Computed values

Task: estimate the r2SCAN meta-GGA result for cubic KNa$_4$Cu$_3$Cl$_{12}$ [No. 204].
Answer: intraband plasma frequency 0.36 eV, square root of the mean-square Fermi velocity 0.32 ×10⁵ m/s, resistivity–mean free path product (ρλ) 137 ×10⁻¹⁶ Ω m² and spin polarization P of the electric current 100 %

Q: What does r2SCAN meta-GGA give for chalcopyrite ZnSnP2 [I-42d]?
A: The lowest ω$_{opt}$(Γ) (< 0 if imaginary) is 86.20 cm-1.

Q: What does PET-OMat-S+D3(BJ) (machine-learned potential) give for RbCsKCu3P2 [R-3m, rhombohedral] (superlattice period 2 + 2)?
A: The C$_{44}$ is 11.54 GPa, the Voigt-Reuss-Hill Poisson ratio ν$_{VRH}$ is 0.349, the aggregate compressional wave velocity V$_P$ is 3.026 km s⁻¹, the transverse acoustic velocity v$_T$ in polycrystalline form is 1.457 km s⁻¹ and the Θ$_D$ (elastic) is 166.9 K.

Task: estimate the HSE06 + SOC result for holes in monoclinic YWN$_3$ [No. 15].
Answer: maximum S²σ/τ at 300 K 5.8 ×10¹⁰ W/(m K² s), maximum S²σ/τ at 600 K 13 ×10¹⁰ W/(m K² s) and maximum S²σ/τ at 900 K 23 ×10¹⁰ W/(m K² s)

Task: estimate the r2SCAN meta-GGA result for trigonal Ba$_2$Ni$_3$CuSi$_2$ [No. 156].
Answer: ⟨q$_{Bader}$⟩(Ba) 1.17 e, ⟨q$_{Bader}$⟩(Ni) -0.50 e, ⟨q$_{Bader}$⟩(Cu) -0.33 e and ⟨q$_{Bader}$⟩(Si) -0.25 e

Q: What does DFT-LDA give for a neutral Nb self-interstitial in orthorhombic NbW$_2$MoS$_8$ [No. 25] (24-atom cell, from the pure elements) (remark: doubtful: it includes the strain energy of another functional's geometry)?
A: The energy of formation is -0.48 eV.

Task: estimate the r2SCAN meta-GGA result for orthorhombic Bi$_2$MoO$_6$ [No. 61].
Answer: theoretical smallest same-k valence-to-conduction gap with SOC 0.74 eV

Task: estimate the r2SCAN meta-GGA result for Gd2Ir2Be [Immm].
Answer: partial DOS of Gd 5d states at E$_F$ per eV and Gd atom 0.46, partial DOS of Gd 4f states at E$_F$ per eV and Gd atom 0.026 and partial DOS of Ir 5d states at E$_F$ per eV and Ir atom 0.26

Q: What does HISS give for a neutral Co vacancy (next to 4 Co, 4 Rh and 4 W) in tetragonal TiWRh$_3$Co$_3$ [No. 115] (32-atom cell)?
A: The density of states within about 0.4 eV of the Fermi energy is 0.333 states/eV per atom.

Task: estimate the r²SCAN with HSE06 band edges result for a Si self-interstitial in rhombohedral silicon oxide phosphate [No. 148] (in the growth that favours it most).
Answer: ΔH$_f$ (E$_F$ = E$_{VBM}$ + E$_g$/2) 6.37 eV

Q: What does DD-r²SCANH give for Zr2Pd2InAs [I-42d]?
A: The theoretical minimum direct band gap is 0.735 eV.

Task: estimate the r2SCAN meta-GGA result for tetragonal Ba$_2$ZrSnO$_6$ [No. 123] (remark: doubtful).
Answer: harmonic mean of the directional hole effective masses 1.410 mₑ

Task: estimate the r2SCAN meta-GGA result for orthorhombic Er$_3$Pt$_2$Ga$_9$ [No. 71].
Answer: worst-axis ρ$_{0λ}$ 35.0 ×10⁻¹⁶ Ω m²

Q: What does r²SCAN + SOC give for electron transport in cubic thallium chloroplatinate [No. 225]?
A: The S (600 K, doping 1e+18 cm⁻³) is -627 μV K⁻¹, the S (600 K, doping 1e+19 cm⁻³) is -429 μV K⁻¹, the S (600 K, doping 1e+20 cm⁻³) is -237 μV K⁻¹ and the S (600 K, doping 1e+21 cm⁻³) is -79 μV K⁻¹.

Q: What does PET-OMat-S (machine-learned potential) give for Ta4NiIr7 [C2/m] (-2% biaxial strain in the (001) plane)?
A: The lowest ω$_{opt}$(Γ) (< 0 if imaginary) is 56.65 cm-1.

Q: What does r²SCAN+rVV10 shifted to the HSE06 gap give for Ra2PI [R-3m]?
A: The long-wavelength index of refraction is 2.31, the high-frequency dielectric constant is 5.35, the index of refraction n for 589 nm light is 2.64, the long-wavelength Δn is 0.007, the birefringence at a wavelength of 589 nm is 0.067 and the direct absorption onset at α = 1 μm⁻¹ is 1.97 eV.

Task: estimate the PET-OMAD-S (machine-learned potential) result for orthorhombic TaNbVGe$_2$ [No. 26].
Answer: bulk modulus B 177 GPa

Task: estimate the r2SCAN meta-GGA result for Y3ScIn12 [P4/mmm].
Answer: real permittivity ε′ at 633 nm -18 and imaginary permittivity ε″ at 633 nm 31

Task: estimate the PET-MAD, on structures that it relaxed and DFT didn't result for the (11-20) surface of MnCo5Ga4 [R-3m] (remark: on (11−20), next to Co and Mn).
Answer: N$_2$ dissociation final-state energy E$_{FS}$ (adjacent fragments, ML potential energies and geometries) -2.86 eV

Q: What does r2SCAN meta-GGA give for triclinic CdB$_2$ZrS$_3$O$_3$ [No. 1] (remark: doubtful)?
A: The harmonic mean of the directional hole effective masses is 1.917 mₑ.

Q: What does r2SCAN meta-GGA give for rhombohedral Sc$_8$As$_4$S$_3$ [No. 166]?
A: The magnetic moment is 0.00 μB/atom.

Q: What does r2SCAN meta-GGA give for the random-alloy phase of InV$_x$P$_{1-x}$O$_4$ (x = 0.75) [No. 63]?
A: The formation energy from the elements is -2.27 eV/atom.

Q: What does r²SCAN+rVV10 give for orthorhombic TaIrSe$_4$ [No. 31]?
A: The magnetic moment is 0.00 μB/atom.

Task: estimate the r2SCAN meta-GGA result for the monoclinic ordered Cu$_2$Hg$_{0.6}$Zn$_{0.4}$SnS$_4$ (20-1) surface [No. 5] (top layer S, then Zn).
Answer: work function 5.65 eV

Task: estimate the r²SCAN+rVV10 result for the (10-1) surface of Ba3Sn2P4 [P21/c] (ending in Sn over P, from the bulk band edges).
Answer: surface ionization potential 3.87 eV

Q: What does r2SCAN meta-GGA give for rhombohedral Ba$_2$RhPtGa$_6$ [No. 166]?
A: The Rh–Ga nearest-neighbor distance is 2.44 angstrom, the Pt–Ga nearest-neighbor distance is 2.57 angstrom and the Ba–Ga nearest-neighbor distance is 3.51 angstrom.

Task: estimate the EAM (force field) result for orthorhombic ordered Mo$_{0.75}$W$_{0.25}$Au$_2$ [No. 44].
Answer: polycrystalline shear modulus in the Voigt-Reuss-Hill approximation 29.94 GPa, aggregate Young's modulus Y (VRH) 84.39 GPa, frequency of the highest optical mode at Γ in the computed cell 160.1 cm-1, excess enthalpy over a mechanical mixture of Cmcm MoAu$_2$ and Cmcm WAu$_2$ 1.507 meV per atom, Voigt-Reuss-Hill Poisson ratio ν$_{VRH}$ 0.409 and aggregate compressional wave velocity V$_P$ 3.464 km s⁻¹

Task: estimate the HSE06 hybrid DFT result for monoclinic ordered Ba$_{0.5}$Sr$_{0.5}$Mg$_2$Ti$_2$O$_7$ [No. 8].
Answer: theoretical electronic band gap 2.54 eV

Task: estimate the r2SCAN meta-GGA result for HfTiPd2 [P21/m].
Answer: Ti–Pd nearest-neighbor distance 2.74 angstrom and Hf–Pd nearest-neighbor distance 2.78 angstrom

Q: What does r2SCAN meta-GGA give for tetragonal Cs$_2$YbCl$_4$ [No. 139]?
A: The lowest ω$_{opt}$(Γ) (< 0 if imaginary) is 38.51 cm-1.

Task: estimate the r²SCAN+rVV10 result for monoclinic ordered KIn$_{0.5}$Al$_{0.5}$Sn$_2$ [No. 9].
Answer: volume per atom 30.4 Å³ per atom

Task: estimate the r2SCAN meta-GGA result for LaZn11 [I41/amd].
Answer: lanthanum electric field gradient (V$_{zz}$) -0.92 ×10²¹ V/m², (V$_{xx}$ − V$_{yy}$)/V$_{zz}$ at the La site 0.00, La quadrupolar coupling magnitude 4.56 MHz and highest nuclear quadrupole resonance frequency of lanthanum 0.978 MHz